DFT results

crystal	space group	functional	remark	magnetic moment [μB per formula unit]
Fe2Zn3	I4/mmm, tetragonal	r²SCAN	-	5.2
ZnTe2O3F4	Pmn2_1, orthorhombic	HSE06+D3	-	0.00
CoSbF6	R-3, rhombohedral	r2SCAN+U	-	0.00
Y2SeI2	P-3m1, trigonal	r2SCAN+rVV10	-	0.00
YbMg2Nb6O11	P-3m1	r²SCAN	the magnetic order is undecided	0.01
Co3TeF12	I4/mmm, tetragonal	r²SCAN	another spin order may be lower	4.40
magnesium phosphide	Ia-3, cubic	r²SCAN	-	0.00
HfFe2Si2	Pbcm, orthorhombic	r²SCAN	-	0.00
NdNiRu	Imma	r²SCAN	4f moments left out; the magnetic order is undecided	0.17
TiCr3N4	Pm-3m	PBEsol+SOC	not the ground state	7.58
Cs2MgBr4	Pnma, orthorhombic	HSEsol	-	0.00
CuScW2O8	C2/c	r²SCAN	-	0.00
FeCo4Pd4Pt	Pmm2, orthorhombic	PBEsol	another spin order may be lower	12.09
Zr10IrVO24	P1, triclinic	r2SCAN+U	-	0.00
MoCoNi2	I4/mmm, tetragonal	PBEsol	-	0.00
HgAsO3I	R-3, rhombohedral	r2SCAN+rVV10	-	0.00
CsRb4F5	C2/m	r²SCAN	-	0.00
Ca3Ni2Ga3	Cmcm, orthorhombic	r²SCAN	-	0.00
LiHg3	P6_3/mmc, hexagonal	PBEsol	-	0.00
HfMo2TiO8	P2/m	PBEsol	another spin order may be lower	3.99
InOBr	Pmmn	vdW-DF3-opt2	-	0.00
KAg2PS4	I-42m, tetragonal	HSE06	-	0.00
C14 CaMg2	-	PBE	-	0.00
InGaTe	P3m1, trigonal	r2SCAN+rVV10	-	0.00